## W5NbMo2 (space group Cmmm)
r2SCAN results
volume of the conventional unit cell: 514.2 Å³
number of atoms in the cell: 32

## Ni2KF6 (space group Fm-3m)
r2SCAN results
unit cell volume: 458.3 Å³
number of atoms in the cell: 36
volume per atom: 12.73 Å³

## PdCo (space group P-6m2)
MEAM (force field) results
conventional cell volume (Z = 1): 26.32 Å³
volume per atom: 13.16 Å³

## Sc2Mg2O5 (space group P-1)
r2SCAN results
unit cell volume (18 atoms): 201.6 Å³

## NaPaO3 (space group R-3)
PBEsol results
volume of the conventional unit cell (hexagonal axes): 470.7 Å³
number of formula units Z: 6

## AlNiGe (space group F-43m)
r2SCAN results
conventional cell volume: 174.4 Å³
number of atoms in the cell: 12

## Mn7CoB4 (space group Amm2)
PET-OMat-S (machine-learned potential) results
cell volume V (Z = 2): 211.7 Å³

## Li3KSiO4 (space group I4/m)
r2SCAN results
unit cell volume (72 atoms): 780.5 Å³

## RuTa2Si2 (space group P4/mbm)
r2SCAN results
cell volume V: 149.7 Å³
number of formula units Z: 2

## erbium monosilicide (space group Cmcm)
r2SCAN results
volume of the conventional unit cell (Z = 4): 166.6 Å³
volume per atom: 20.83 Å³

## fcc titanium
revPBE results
unit cell volume: 71.08 Å³
number of atoms in the cell: 4
volume per atom: 17.77 Å³

## TeOBr2 (space group P2_1/m)
r2SCAN+D4 results
conventional cell volume: 208.1 Å³
number of atoms in the cell: 8
volume per atom: 26.01 Å³

## Al3GaN3P (space group Cm)
PBEsol results
volume of the conventional unit cell (16 atoms): 205.8 Å³

## AuAgEu2As2 (space group P-6m2)
PBEsol results
volume of the unit cell (6 atoms): 134.1 Å³

## Ba2Se3 (space group P-1)
PET-OMat-S (machine-learned potential) results
remark: doubtful: it relaxed to a cell whose proportions differ from the given one's by over 8%
unit cell volume (Z = 1): 176.4 Å³

## YInF6 (space group R-3)
r2SCAN+rVV10 results
conventional cell volume (hexagonal axes): 368.4 Å³
number of atoms in the cell: 24
volume per atom: 15.35 Å³

## MgK2SiS4 (space group I-4)
r2SCAN+rVV10 results
conventional cell volume (Z = 2): 400.6 Å³

## In4BaO7 (space group Pmmn)
r2SCAN results
unit cell volume (24 atoms): 385.0 Å³

## silver metaphosphate (space group P2_1/c)
r2SCAN results
conventional cell volume (Z = 8): 526.0 Å³

## L12 Fe3Ga (space group Pm-3m)
rMS-RPBEl results
unit cell volume: 47.99 Å³
number of atoms in the cell: 4

## A15 vanadium-gallium
PBEsol results
unit-cell volume: 105.3 Å³
number of formula units Z: 2

## In2Ba3O5Cl2 (space group I4/mmm)
PBE results
unit cell volume: 468.5 Å³
number of atoms in the cell: 24

## B2 ZnTi
PET-OMat-S (machine-learned potential) results
volume of the unit cell: 31.14 Å³
number of atoms in the cell: 2

## WC-type niobium nitride
r2SCAN+rVV10 results
unit cell volume (Z = 1): 22.08 Å³